First-principles data

Formula & Symmetry & System & Functional & Remark & Result \\
\hline
YHfGe & P4/nmm & - & DFT-PBEsol & - & lowest optical phonon at the zone centre (negative if imaginary) 102.6 cm⁻¹; resistivity from phonons at 300 K (in the basal plane) 41.97 μΩ cm; resistivity from phonons at 300 K (along c) 157.9 μΩ cm; electron-phonon coupling constant λ 0.419; electrons' mean free path at 300 K 3.485 nm \\
SrSn5Se6 & C2/m & 119Sn Mössbauer spectrum & r2SCAN+rVV10 & - & mean isomer shift against CaSnO3 or SnO2 3.78 mm/s \\
BaIn$_{2}$TeSe$_{3}$ & C2 & -2% equibiaxial strain in (100) & DFT-PBEsol & - & energy relative to the unstrained cell 4.095 meV/atom; mean in-plane stress, positive in tension -1.072 GPa \\
Sn2H3CPO3Cl2 & P-1 & (01-1) surface, ending in SnH over Cl, from the bulk band edges & DFT-HSE06 & - & surface ionization energy 6.3 eV \\
4H SiC(11-20) on Fdd2 PdF4(100) & - & - & r2SCAN+rVV10 & - & shortest distance across 1.43 Å \\
calcium pyroarsenate & P$\bar{1}$ & - & DFT-HSE06 & - & calculated least direct gap 5.47 eV \\
YScSbTe & R3m & - & r2SCAN+rVV10 & - & resistivity times mean free path along worst axis 56.9 ×10⁻¹⁶ Ω m²; spin polarisation of current -3 % \\
Na2Ge2O5 & C2/m & on the lattice of Na2Ti2O5 & DFT-PBEsol & without LO-TO splitting & highest zone-center phonon 844 cm⁻¹ \\
BiIn$_{2}$TaO$_{8}$ & Cmmm & - & r2SCAN shifted to the HSE06 gap & - & refractive index at 589 nm (along a) 2.47; refractive index at 589 nm (along b) 2.21; refractive index at 589 nm (along c) 2.45 \\
LiHg2GaS4 & I-42m & - & DFT-r2SCAN & - & energy above hull 21 meV/atom; cohesive energy 2.84 eV/atom; density 5.49 g/cm³; formation energy with spin-orbit coupling -0.704 eV/atom \\
ordered Ir$_{2}$ZnSn$_{0.5}$Ge$_{0.5}$ & P4/mmm & - & DFT-r2SCAN & - & reflectance (450 nm) 43 %; reflectance (550 nm) 46 %; reflectance (633 nm) 51 %; reflectance (650 nm) 52 % \\
SbSe & C2/m & - & DFT-HSE06 & - & calculated band gap with spin-orbit coupling 0.00 eV \\
BiIrMg2 & P4/mmm, no. 123 & - & DFT-r2SCAN & - & mean Bader basin volume (Mg) 6.4 Å³; mean Bader basin volume (Ir) 33.2 Å³; mean Bader basin volume (Bi) 36.3 Å³ \\
ordered K$_{1.5}$Na$_{0.5}$HfO$_{3}$ & C2/m & - & DFT-HSE06 & - & calculated least direct gap 6.14 eV; calculated band gap with spin-orbit coupling 6.09 eV; calculated least direct gap with spin-orbit coupling 6.09 eV \\
Sr$_{2}$PN$_{3}$ & Cmce & - & DFT-r2SCAN & - & mean phonon frequency (Sr) 145 cm-1; mean phonon frequency (P) 529 cm-1; mean phonon frequency (N) 523 cm-1 \\
Ag2GaAlSe4 & I-4 & Si on Ga's site & DFT-HSE06 & - & transition level above valence band (+1/0) 1.86 eV; transition level below conduction band (+1/0) 0.02 eV \\
AgZrO(AsO$_{4}$) & C2/c & (110) face, terminated by Ag (out of AgAs) over O, As (out of AgAs) and O & DFT-r2SCAN & - & calculated gap at face 2.61 eV \\
Ba$_{4}$Pt$_{2}$CuAu & R3m & superlattice, 1/1 stacking & PET-OMat-S (machine-learned potential) & - & volume 39 Å³ per atom \\
GaAl$_{2}$N$_{3}$ & I$\bar{4}$m2 & -3% strain applied along the [001] axis & DFT-r2SCAN & - & mean transverse strain 1.082 % \\
In3Al3S2Te4 & Cm & - & MACE-MPA-0+D3(BJ) (machine-learned potential) & - & bulk modulus 20 GPa \\
Al3Sc(111) on Ti-ended Ti2AlN(0001) (211 MAX structure) & - & - & r2SCAN+rVV10 & - & work of separation 3.79 J/m²; work of adhesion (at most twice the metal's surface energy) 3.00 J/m²; contact angle 0 degrees; spacing 2.31 Å \\
La$_{5}$Co$_{2}$Au$_{2}$ & P$\bar{1}$ & - & DFT-r2SCAN & - & states at the Fermi level per eV per atom of its element (La 5d) 0.78; states at the Fermi level per eV per atom of its element (La 4f) 0.091; states at the Fermi level per eV per atom of its element (Co 3d) 0.48; states at the Fermi level per eV per atom of its element (Au 5d) 0.048 \\
Rb$_{2}$Zn$_{2}$SnTe$_{4}$ & C2/m & - & r2SCAN+rVV10 & - & field gradient Vzz (Rb) -1.26 ×10²¹ V/m²; field gradient's asymmetry (Rb) 0.18; quadrupole coupling size (Rb) 4.07 MHz; highest NQR line (Rb) 2.05 MHz; field gradient Vzz (Zn) -2.99 ×10²¹ V/m²; field gradient's asymmetry (Zn) 0.42 \\
Na$_{2}$PbReCl$_{8}$ & P2/m & - & DFT-HSE06 & - & calculated least direct gap 2.37 eV \\